Within r²SCAN, half-Heusler ZrNiGe (F-43m) (+3% biaxial strain parallel to (001), zero out-of-plane strain) is found to have a lowest optical phonon frequency at Γ (imaginary shown as negative) of 186.5 cm^-1.

Within rVV10, monoclinic HfZrPtTeS$_{5}$ (Cm) is found to have an E$_{form}$ of -1.12 eV/atom.

U2CoS5 (C2/c) (+3% biaxial strain in the (001) plane) was studied in GGA-PBEsol, where its density of electronic states g(E) within roughly 0.4 eV on either side of the Fermi level equals 1.432 states/eV per atom, its electron spin polarization in an energy window around E$_{F}$ equals 69.14 %, its largest on-site spin moment equals 1.589 μB, its energy relative to the unstrained structure equals 9.623 meV atom⁻¹ and its average in-plane normal stress (+ tensile, − compressive) equals 2.580 GPa.

trigonal CsNaZn$_{2}$P$_{2}$ (P-3m1) was studied in r²SCAN, where its B/G equals 1.44, its longitudinal wave velocity equals 4.47 km s⁻¹, its transverse acoustic velocity equals 2.68 km s⁻¹, its average sound velocity equals 2.97 km s⁻¹, its Debye characteristic temperature equals 307 K and its minimum phonon thermal conductivity equals 0.66 W m-1 K-1.

Within r²SCAN with HSE06 band edges, Ta on the Ca site in monoclinic Ca$_{2}$Ta$_{2}$O$_{7}$ (C2/m) is found to have a charge-state transition level (3+/2+) referenced to the VBM of 3.85 eV, a charge-state transition level (3+/2+) under the CBM of 2.40 eV, a charge-state transition level (2+/+) referenced to the VBM of 4.91 eV, a charge-state transition level (2+/+) under the CBM of 1.34 eV, a charge-state transition level (+/0) referenced to the VBM of 4.98 eV and a charge-state transition level (+/0) under the CBM of 1.27 eV.

Within HSE06 with spin–orbit coupling, electrons in orthorhombic La$_{3}$TaO$_{7}$ (Cmmm) is found to have a maximum PF/τ at 300 K of 13 ×10¹⁰ W/(m K² s), a maximum PF/τ at 600 K of 25 ×10¹⁰ W/(m K² s) and a maximum PF/τ at 900 K of 40 ×10¹⁰ W/(m K² s).

Within r²SCAN, orthorhombic AgAuSe (Cmcm) is found to have an elastic modulus c$_{11}$ of 86.3 GPa, an elastic modulus c$_{12}$ of 38.0 GPa, an elastic modulus c$_{13}$ of 28.7 GPa, an elastic modulus c$_{22}$ of 49.2 GPa, an elastic modulus c$_{23}$ of 21.3 GPa and an elastic modulus c$_{33}$ of 36.5 GPa.

Within HSE, S substituting for N in rhombohedral SrC$_{2}$O$_{2}$N$_{2}$ (R3c) (on the 18b lattice site at 0.02, 0.12, 0.64) is found to have a charge-state transition level (+/0) referenced to the VBM of 3.86 eV, a charge-state transition level (+/0) under the CBM of 1.52 eV, a charge-state transition level (0/-) referenced to the VBM of 5.10 eV and a charge-state transition level (0/-) under the CBM of 0.28 eV.

Tl(NH3)2Br (C2/c) was studied in r²SCAN with spin–orbit coupling, where its energy separation of the spin-split valence bands equals 0.00 meV, its VB spin-splitting coefficient α equals 0.00 eV Å, its spin-orbit-induced spin splitting in the conduction band equals 0.00 meV and its coefficient α of the linear-in-k spin splitting in the conduction band equals 0.00 eV Å.

TiW (I4/mmm) was studied in WC, where its density of electronic states g(E) within roughly 0.4 eV on either side of the Fermi level equals 1.348 states/eV per atom.

Within SevenNet-0 (machine-learned potential), tetragonal LaYPt$_{4}$Ga$_{4}$ (P4mm) (superlattice period 1 + 1) is found to have a V/N of 19.3 Å³ per atom.

Within r²SCAN+rVV10, a (010)-oriented surface of monoclinic KMo$_{2}$O$_{4}$F$_{5}$ (P2$_{1}$/m) is found to have a surface electron affinity (semilocal DFT) of 5.98 eV and an E$_{vac}$ − E$_{VBM}$ (semilocal DFT) of 9.31 eV.

Within r²SCAN, tetragonal La$_{2}$Co$_{14}$B (P4$_{2}$/mnm) is found to have a La 5d electron count per atom (filled states) of 2.6, a normalized first moment of the occupied La 5d projected density of states about E$_{F}$ of -2.73 eV, a La 4f electron count per atom (filled states) of 0.2, a normalized first moment of the occupied La 4f projected density of states about E$_{F}$ of -1.88 eV, a Co 3d electron count per atom (filled states) of 7.7 and a normalized first moment of the occupied Co 3d projected density of states about E$_{F}$ of -2.75 eV.

Within GGA-PBEsol, tetragonal Ba$_{3}$AsClBr$_{2}$ (P4/mmm) (using the Sr$_{3}$AsClBr$_{2}$ cell parameters) is found to have a bulk elastic modulus of 57 GPa.

Within r²SCAN, BeZnS2 (Cm) is found to have a V/N of 17.0 Å³ per atom.

Within GGA-PBEsol, a (001)-oriented surface of tetragonal Cs$_{4}$RuO$_{4}$ (I4/m) (8.8 Å thick film) (remark: not the ground state) is found to have a magnetic moment of 0.22 Bohr magnetons per atom.

triclinic AgPtF$_{6}$ (P-1) was studied in r²SCAN, where its electron DOS mass m$_{de}$ equals 12 m_e, its effective DOS N$_{c}$ (T = 300 K) equals 1.1e+21 cm⁻³, its energy distance to the next-lowest conduction band with the same spin orientation equals 0.01 eV, its energy separation to the opposite-spin conduction band minimum equals 2.33 eV, its effective mass of a hole (m*$_{h}$) equals 3.2 m_e and its m*$_{DOS}$,h equals 3.1 m_e.

A neutral In vacancy in rhombohedral InZr$_{2}$N$_{2}$ (R3m) was studied in r²SCAN, where its total magnetic moment change ΔM upon vacancy formation equals 0.00 μB.

Within HSE, cubic K$_{4}$Pu$_{3}$ZrO$_{12}$ (Im-3m) is found to have a calculated bandgap of 2.41 eV.

F substituting for O in rhombohedral Ga$_{3}$O$_{3}$(PO$_{4}$) (R3m) (on the 9b lattice site at 0.21, 0.79, 0.77) was studied in DD-RSH-CAM, where its charge-state transition level (+/-) referenced to the VBM equals 6.51 eV and its charge-state transition level (+/-) under the CBM equals 0.92 eV.

Within PET-OMat-S (machine-learned potential), quaternary Heusler CrFeCoGe (F-43m) is found to have a lowest optical phonon frequency at Γ (imaginary shown as negative) of 216.9 cm^-1.

Within r²SCAN, hexagonal SrY$_{2}$Ga$_{6}$ (P6/mmm) is found to have a ρλ product along the least favorable axis of 22.6 ×10⁻¹⁶ Ω m².

The (001) surface of BaPd3P2 (C2/m) was studied in r²SCAN, where its work function φ equals 1.57 eV.

tetragonal LaSeS (P4/nmm) was studied in r²SCAN, where its absorption cross section per unit volume of a small sphere in water from 400 to 700 nm equals 28 μm²/μm³ and its absorption cross section per unit volume of a small sphere in water from 700 to 1350 nm equals 2.8 μm²/μm³.